Calculated properties

CuFeS2 in Pna21, #33
functional: r²SCAN
D_calc: 4.22 g cm⁻³
decomposition energy ΔE_d (compound minus competing phases): 6 meV per atom
atomisation energy per atom: 4.15 eV per atom
measured: CuFeS2 (I-42d): density 4.2 g/cm³

Li2Pd2Al in R-3m, #166
functional: r²SCAN
D_calc: 6.08 g cm⁻³
decomposition energy ΔE_d (compound minus competing phases): 35 meV per atom
atomisation energy per atom: 3.60 eV per atom
Fermi-level density of states: 0.33 per eV per atom

SrRu2Si2 in Fddd
functional: r²SCAN
D_calc: 5.95 g cm⁻³
atomisation energy per atom: 5.50 eV per atom
Fermi-level density of states: 0.21 per eV per atom

Ca2SnSe4 in Cmmm, #65
functional: r²SCAN+rVV10
D_calc: 4.33 g cm⁻³
decomposition energy ΔE_d (compound minus competing phases): 51 meV per atom
atomisation energy per atom: 4.15 eV per atom

Sr2BiI2 in P-3m1, #164
functional: rev-vdW-DF2
D_calc: 5.05 g cm⁻³
decomposition energy ΔE_d (compound minus competing phases): 118 meV per atom
Fermi-level density of states: 0.44 per eV per atom

TiMnSb4 in I422, #97
functional: r²SCAN
D_calc: 7.49 g cm⁻³
atomisation energy per atom: 3.23 eV per atom
Fermi-level density of states: 0.304 per eV per atom

Tl2BaSnSe4 in I-42m
functional: r²SCAN
D_calc: 6.53 g cm⁻³
atomisation energy per atom: 3.42 eV per atom

ZrMn2FePt4 in P4/mmm, #123
functional: r²SCAN
D_calc: 14.08 g cm⁻³
atomisation energy per atom: 5.71 eV per atom
Fermi-level density of states: 0.398 per eV per atom

CoBe2Al in I4/mmm, #139
functional: r²SCAN
D_calc: 4.36 g cm⁻³
decomposition energy ΔE_d (compound minus competing phases): 221 meV per atom
atomisation energy per atom: 4.14 eV per atom
Fermi-level density of states: 0.33 per eV per atom

Mo2Ni7Zn in C2/m
functional: PBE
D_calc: 9.21 g cm⁻³
decomposition energy ΔE_d (compound minus competing phases): 62 meV per atom
atomisation energy per atom: 4.77 eV per atom
Fermi-level density of states: 0.76 per eV per atom

LiGaB2O5 in P1, #1
functional: r²SCAN
D_calc: 2.56 g cm⁻³
decomposition energy ΔE_d (compound minus competing phases): 118 meV per atom
atomisation energy per atom: 5.78 eV per atom

SrInGa2Pb in I-4m2, #119
functional: r²SCAN
D_calc: 6.89 g cm⁻³
decomposition energy ΔE_d (compound minus competing phases): 87 meV per atom
atomisation energy per atom: 2.88 eV per atom
Fermi-level density of states: 0.27 per eV per atom